First-principles data

formula, symmetry, method, remark, result
Cr2NiRbO8, "P-3, trigonal", r2SCAN+U, -, E_hull 72 meV per atom; density 3.57 g/cm^3
WO8P2, "P21/c, monoclinic", r2SCAN, -, E_hull 23 meV per atom; atomisation energy per atom 5.65 eV/atom; density 3.84 g/cm^3; heat of formation with spin-orbit effects included -2.234 eV/atom
Lu2SrK7B15O30, "R32, rhombohedral", r2SCAN, -, E_hull 0.0 meV per atom; atomisation energy per atom 6.27 eV/atom; density 2.99 g/cm^3
C16H22O14P4Pr2, P-1, r2SCAN+rVV10, 4f levels left out, E_hull 95 meV per atom; density 2.44 g/cm^3
MgSc2S4, Fd-3m, r2SCAN, -, E_hull 0.0 meV per atom; atomisation energy per atom 5.15 eV/atom; density 2.66 g/cm^3
Ti2AlCa3Si3O14F, "P-1, triclinic", r2SCAN, -, E_hull 4 meV per atom; atomisation energy per atom 6.44 eV/atom; density 3.50 g/cm^3
CeRb3P2Se8, "P21/c, monoclinic", r2SCAN+rVV10, -, E_hull 0.0 meV per atom; atomisation energy per atom 3.62 eV/atom; density 4.19 g/cm^3
NbCr2MnO8, "Cmmm, orthorhombic", r2SCAN+U, -, E_hull 37 meV per atom; density 5.19 g/cm^3
Ruddlesden-Popper CoLa2O4, "I4/mmm, tetragonal", r2SCAN+U, -, E_hull 26 meV per atom; density 6.94 g/cm^3
SrNa2I2Br2, "C2/m, monoclinic", r2SCAN+rVV10, -, E_hull 75 meV per atom; atomisation energy per atom 3.25 eV/atom; density 3.74 g/cm^3; heat of formation with spin-orbit effects included -1.799 eV/atom
ZnInAlTe2Se2, P1, r2SCAN+rVV10, -, E_hull 53 meV per atom; atomisation energy per atom 3.31 eV/atom; density 5.17 g/cm^3; heat of formation with spin-orbit effects included -0.667 eV/atom
CsAu3S2, P-3m1, r2SCAN+rVV10, -, E_hull 0.0 meV per atom; atomisation energy per atom 3.58 eV/atom; density 7.84 g/cm^3; heat of formation with spin-orbit effects included -0.498 eV/atom